DFT results

* LiMgPtGe (F-43m): r²SCAN ΔE_hull 0.0 meV atom⁻¹, cohesive energy 3.86 eV atom⁻¹, density of states at the Fermi energy 0.28 per eV per atom, band value of the electronic specific heat coefficient 2.68 mJ/(mol K²), density 8.35 g/cc, DFT+SOC formation energy -0.634 eV atom⁻¹
* Ti2AlC (R-3m): r²SCAN molar heat capacity at constant volume at 50 K 6.8 J/(mol K), molar heat capacity at constant volume at 100 K 30.4 J/(mol K), molar heat capacity at constant volume at 200 K 62.4 J/(mol K), molar heat capacity at constant volume at 298 K 78.0 J/(mol K), molar heat capacity at constant volume at 600 K 93.2 J/(mol K), molar heat capacity at constant volume at 1000 K 97.2 J/(mol K) [experimental value: Ti2AlC (P63/mmc): heat capacity 78 J/(mol K) (ceramic, 298 K)]
* CaCr2O7 (P2_1): r²SCAN vibrational entropy at 50 K 37 J/(mol K), vibrational entropy at 100 K 84 J/(mol K), vibrational entropy at 200 K 168 J/(mol K), vibrational entropy at 298 K 233 J/(mol K), vibrational entropy at 600 K 375 J/(mol K), vibrational entropy at 1000 K 493 J/(mol K)
* RuIrGaSi (F-43m): r²SCAN ΔE_hull 74 meV atom⁻¹, cohesive energy 5.74 eV atom⁻¹, density of states at the Fermi energy 0.14 per eV per atom, band value of the electronic specific heat coefficient 1.28 mJ/(mol K²), density 12.39 g/cc, DFT+SOC formation energy -0.499 eV atom⁻¹
* Hf3ZrNi2 (Fmm2): r²SCAN ΔE_hull 26 meV atom⁻¹, cohesive energy 6.00 eV atom⁻¹, density of states at the Fermi energy 0.74 per eV per atom, band value of the electronic specific heat coefficient 10.38 mJ/(mol K²), density 11.53 g/cc, DFT+SOC formation energy -0.322 eV atom⁻¹
* PtCuNi (P3m1): PBEsol+DMFT coefficient of the T-linear term in the electronic heat capacity 19.446 mJ/(mol K²)
* Sc2MgSnC (P4/mmm): r²SCAN ΔE_hull 0.0 meV atom⁻¹, cohesive energy 4.80 eV atom⁻¹, density of states at the Fermi energy 0.09 per eV per atom, band value of the electronic specific heat coefficient 1.10 mJ/(mol K²), density 4.50 g/cc, DFT+SOC formation energy -0.675 eV atom⁻¹
* LuRh2Ni (P4/mmm), on the lattice of LuPt2Ni: PBEsol+DMFT coefficient of the T-linear term in the electronic heat capacity 16.500 mJ/(mol K²)
* V4MoFe3 (Pmmm): r²SCAN ΔE_hull 53 meV atom⁻¹, cohesive energy 4.85 eV atom⁻¹, density of states at the Fermi energy 0.73 per eV per atom, band value of the electronic specific heat coefficient 13.68 mJ/(mol K²), density 7.39 g/cc
* V2Pt9Ga (P4/mmm): r²SCAN ΔE_hull 2 meV atom⁻¹, cohesive energy 5.79 eV atom⁻¹, density of states at the Fermi energy 0.60 per eV per atom, band value of the electronic specific heat coefficient 16.9 mJ/(mol K²), density 17.97 g/cc, DFT+SOC formation energy -0.496 eV atom⁻¹
* LaFe2Al (Pmma): r²SCAN ΔE_hull 68 meV atom⁻¹, cohesive energy 4.38 eV atom⁻¹, density of states at the Fermi energy 0.59 per eV per atom, band value of the electronic specific heat coefficient 5.60 mJ/(mol K²), density 6.02 g/cc
* TbZnSn2 (P4/nmm): r²SCAN (remark: 4f levels left out) ΔE_hull 27 meV atom⁻¹, density of states at the Fermi energy 0.38 per eV per atom, band value of the electronic specific heat coefficient 3.64 mJ/(mol K²), density 8.26 g/cc, DFT+SOC formation energy -0.499 eV atom⁻¹
* MgY3O (Pm-3m): PET-OMAD-S (machine-learned potential) softest optical mode frequency at q = 0 (negative if unstable) 139.1 1/cm, mean linear expansion coefficient α at 300 K 11.83 ppm/K, average Grüneisen parameter at 300 K 1.470, Cp (300 K) 115.90 J/(mol K), S_298.15 151.35 J/(mol K)
* YCu2 (Imma): PBEsol with the coupling to phonons linear specific heat coefficient 5.51 mJ/(mol K²) [experimental value: Sommerfeld coefficient 6.69 mJ/(mol K²) (polycrystal, heat capacity fit)]
* Y3Rh4In (R-3m): r²SCAN ΔE_hull 17 meV atom⁻¹, cohesive energy 5.39 eV atom⁻¹, density of states at the Fermi energy 0.38 per eV per atom, band value of the electronic specific heat coefficient 7.20 mJ/(mol K²), density 8.69 g/cc
* CsP4N7 (Pnma): r²SCAN vibrational entropy at 50 K 10 J/(mol K), vibrational entropy at 100 K 35 J/(mol K), vibrational entropy at 200 K 96 J/(mol K), vibrational entropy at 298 K 155 J/(mol K), vibrational entropy at 600 K 302 J/(mol K), vibrational entropy at 1000 K 437 J/(mol K)
* Nb5W (Cmmm): r²SCAN ΔE_hull 13 meV atom⁻¹, cohesive energy 6.69 eV atom⁻¹, density of states at the Fermi energy 1.16 per eV per atom, band value of the electronic specific heat coefficient 16.44 mJ/(mol K²), density 10.22 g/cc, DFT+SOC formation energy -0.001 eV atom⁻¹
* AgI (F-43m), element: Ag: r²SCAN+rVV10, harmonic upper-to-lower edge frequency ratio of the lowest phonon band gap (r2SCAN, 1 if no gap) 1.16, zero-point vibrational energy (ZPVE) from the r2SCAN meta-GGA 14.2 meV atom⁻¹, S_vib(298 K, r2SCAN) 113.2 J/(mol K), r2SCAN Ag-projected mean phonon frequency ⟨ω⟩ 68 1/cm, Ag-sublattice mean force constant at the r2SCAN level 41 N/m, r2SCAN rms vibrational amplitude of Ag per Cartesian direction at 0 K 0.0655 Å [experimental value: AgI (phase not stated): standard entropy 116 J/(mol K) (298 K)]
* Ti4CoPd (P4/mmm): r²SCAN ΔE_hull 9 meV atom⁻¹, cohesive energy 4.95 eV atom⁻¹, density of states at the Fermi energy 0.65 per eV per atom, band value of the electronic specific heat coefficient 9.24 mJ/(mol K²), density 6.51 g/cc
* Sc2Ni3Si2 (Pbam): r²SCAN ΔE_hull 48 meV atom⁻¹, cohesive energy 5.27 eV atom⁻¹, density of states at the Fermi energy 0.30 per eV per atom, band value of the electronic specific heat coefficient 5.04 mJ/(mol K²), density 5.49 g/cc
* CuS (F-43m): PBEsol+DMFT coefficient of the T-linear term in the electronic heat capacity 3.870 mJ/(mol K²)
* HfZrAs2Se2 (Imm2): r²SCAN ΔE_hull 23 meV atom⁻¹, cohesive energy 5.04 eV atom⁻¹, density of states at the Fermi energy 0.14 per eV per atom, band value of the electronic specific heat coefficient 1.92 mJ/(mol K²), density 7.83 g/cc, DFT+SOC formation energy -1.233 eV atom⁻¹
* Y3AlC (Pm-3m): r²SCAN mean linear expansion coefficient α at 300 K 7.119 ppm/K, average Grüneisen parameter at 300 K 1.119, Cp (300 K) 113.25 J/(mol K), S_298.15 152.90 J/(mol K)
* HoCrTeO6 (P-31c): r²SCAN+U vibrational entropy at 50 K 9.0 J/(mol K), vibrational entropy at 100 K 36.0 J/(mol K), vibrational entropy at 200 K 98.1 J/(mol K), vibrational entropy at 298 K 155.7 J/(mol K), vibrational entropy at 600 K 286.2 J/(mol K), vibrational entropy at 1000 K 394.2 J/(mol K)
* Ba3Al10TiO20 (C2/m): r²SCAN vibrational entropy at 50 K 37 J/(mol K), vibrational entropy at 100 K 129 J/(mol K), vibrational entropy at 200 K 350 J/(mol K), vibrational entropy at 298 K 554 J/(mol K), vibrational entropy at 600 K 1030 J/(mol K), vibrational entropy at 1000 K 1435 J/(mol K)
* TiTa2Ru (I4/mmm): r²SCAN ΔE_hull 58 meV atom⁻¹, cohesive energy 7.09 eV atom⁻¹, density of states at the Fermi energy 0.62 per eV per atom, band value of the electronic specific heat coefficient 5.80 mJ/(mol K²), density 12.95 g/cc, DFT+SOC formation energy -0.372 eV atom⁻¹
* LaNi2Si2N (I4/mmm): r²SCAN ΔE_hull 25 meV atom⁻¹, cohesive energy 5.53 eV atom⁻¹, density of states at the Fermi energy 0.49 per eV per atom, band value of the electronic specific heat coefficient 6.96 mJ/(mol K²), density 6.28 g/cc
* La2CuS4 (P2_1/m): r²SCAN ΔE_hull 19 meV atom⁻¹, cohesive energy 5.25 eV atom⁻¹, density of states at the Fermi energy 0.09 per eV per atom, band value of the electronic specific heat coefficient 1.47 mJ/(mol K²), density 5.05 g/cc
* amorphous Si66Mg20Ge14 oxide: r²SCAN+rVV10 (remark: a learned potential made the glass; the cells have voids) vibrational entropy (300 K) 1.85 k_B per atom, E_ZPE 95.9 meV atom⁻¹
* NiSb2 (Fm-3m): PBEsol+DMFT coefficient of the T-linear term in the electronic heat capacity 2.823 mJ/(mol K²)
* NiTa2O6 (P4_2/mnm): harmonic phonons (r²SCAN+U, with PBEsol+U's Born charges) high-to-low edge ratio of the lowest vibrational band gap in r2SCAN with a Hubbard U correction (1 if no gap exists) 1, r2SCAN+U ZPE 68.3 meV atom⁻¹, vibrational contribution to the entropy at T = 298 K from r2SCAN with a Hubbard U correction 174.6 J/(mol K), harmonic lattice specific heat at T = 298 K at the r²SCAN+U level 169.2 J/(mol K)
* Ca2NiRhSn4 (Amm2): r²SCAN ΔE_hull 3 meV atom⁻¹, cohesive energy 4.00 eV atom⁻¹, density of states at the Fermi energy 0.38 per eV per atom, band value of the electronic specific heat coefficient 7.12 mJ/(mol K²), density 6.78 g/cc, DFT+SOC formation energy -0.586 eV atom⁻¹